First-principles data

Compound  Symmetry  Theory  Total spin magnetic moment with spin-orbit coupling [μB per formula unit]
SnCuPd₁₄  Amm2  DFT-r2SCAN  2.10
Ru₄Zr₃Sb  R3̄m  DFT-r2SCAN  0.82
Fe₃Hf₂Si₄  Cmce  DFT-r2SCAN  3.99
PbZn₅Ce₂  Cmcm  DFT-r2SCAN  2.11
Nb₂TeSe₃  P6̄m2  r²SCAN+rVV10  1.47
Rb3U2O7  Cmcm  r²SCAN+U  0.94
K2IrCl6  Fm-3m  r²SCAN+rVV10  0.57
Cr₃₀U₂P₁₉  P6̄  DFT-r2SCAN  6.93
Rh₂YSb₂  P4/nmm  DFT-r2SCAN  0.33
InAgBa₄I₂  P2/m  r²SCAN+rVV10  0.77